Computed values

* tetragonal Pb4 S5 Zn1 [No. 79]: DFT (r2SCAN) cell volume V (Z = 2) 499.8 Å³
* orthorhombic Cu5 Ni1 Sn2 [No. 38]: DFT (LDA) cell volume V 209.8 Å³, number of atoms in the cell 16, volume per atom 13.11 Å³
* cubic Mn [No. 229]: DFT-PBEsol (remark: not the ground state) cell volume V (2 atoms) 20.87 Å³
* monoclinic Al3 B8 Mg1 [No. 12]: PET-OMat-S (machine-learned potential) cell volume V (Z = 4) 418.3 Å³